Computed values

[GGA-PBEsol] Y2Si3O3N4 [P-421m]: net magnetic moment = 0.00 μB/formula unit
[r²SCAN] BaBeB2O5 [P21]: net magnetic moment = 0.00 μB/formula unit
[GGA-PBEsol] D022 TaNi3: net magnetic moment = 0.00 μB/formula unit
[HSE] Nb3VO8 [Pm] (remark: another spin order may be lower): net magnetic moment = 3.00 μB/formula unit
[r²SCAN] Cs2Hg3C22 [C2/m]: net magnetic moment = 0.00 μB/formula unit
[r2SCAN+rVV10] In8Se12S3 [C2/c]: net magnetic moment = 0.00 μB/formula unit
[r²SCAN] V2Cr4Ga3N3 [Cmcm]: net magnetic moment = 0.00 μB/formula unit
[r²SCAN] Cu2Ga [P-62m]: net magnetic moment = 0.00 μB/formula unit